Calculated properties

crystal & space group & method & result \\
\hline
orthorhombic BiRuO$_{4}$ & Cmcm & r²SCAN & O 2p orbital occupancy per atom 4.9; barycentre of the filled part of the O 2p band referenced to the valence band edge E$_{v}$ -3.74 eV \\
tetragonal Zr$_{2}$NbGe & P4/mmm & r²SCAN & Ge 4p orbital occupancy per atom 3.0; germanium 4p band centre (filled states only, Fermi level at zero) -2.67 eV \\
tetragonal NbNiRu$_{2}$ & P4/mmm & r²SCAN & Nb 4d orbital occupancy per atom 4.1; niobium 4d band centre (filled states only, Fermi level at zero) -3.07 eV; Ni 3d orbital occupancy per atom 8.7; nickel 3d band centre (filled states only, Fermi level at zero) -2.07 eV; Ru 4d orbital occupancy per atom 7.3; ruthenium 4d band centre (filled states only, Fermi level at zero) -2.77 eV \\
monoclinic BiSc$_{4}$TeSe$_{2}$ & P2/m & r²SCAN & Te 5s orbital occupancy per atom 1.7; tellurium 5s band centre (filled states only, Fermi level at zero) -12.59 eV; Te 5p orbital occupancy per atom 4.7; tellurium 5p band centre (filled states only, Fermi level at zero) -4.17 eV; Se 4p orbital occupancy per atom 4.7; selenium 4p band centre (filled states only, Fermi level at zero) -5.32 eV \\
rhombohedral FeV$_{3}$(PO$_{4}$)$_{6}$ & R3 & r²SCAN+U & O 2p orbital occupancy per atom 4.9; barycentre of the filled part of the O 2p band referenced to the valence band edge E$_{v}$ -3.09 eV \\
rhombohedral Zr$_{2}$TaMo$_{3}$ & R$\bar{3}$m & r²SCAN & Zr 4d orbital occupancy per atom 2.9; zirconium 4d band centre (filled states only, Fermi level at zero) -1.44 eV; Ta 5d orbital occupancy per atom 4.0; tantalum 5d band centre (filled states only, Fermi level at zero) -1.84 eV; Mo 4d orbital occupancy per atom 5.3; molybdenum 4d band centre (filled states only, Fermi level at zero) -2.01 eV \\
trigonal TlAlGeO$_{4}$ & P31c & r²SCAN & Ge 4s orbital occupancy per atom 0.5; barycentre of the filled part of the Ge 4s band referenced to the valence band edge E$_{v}$ -7.45 eV; Ge 4p orbital occupancy per atom 1.0; barycentre of the filled part of the Ge 4p band referenced to the valence band edge E$_{v}$ -4.32 eV; O 2p orbital occupancy per atom 5.1; barycentre of the filled part of the O 2p band referenced to the valence band edge E$_{v}$ -2.34 eV \\
orthorhombic Pd$_{4}$Pt$_{2}$B & Fddd & r²SCAN & Pd 4d orbital occupancy per atom 9.3; palladium 4d band centre (filled states only, Fermi level at zero) -2.63 eV; Pt 5d orbital occupancy per atom 9.0; platinum 5d band centre (filled states only, Fermi level at zero) -2.92 eV; B 2p orbital occupancy per atom 2.3; boron 2p band centre (filled states only, Fermi level at zero) -5.39 eV \\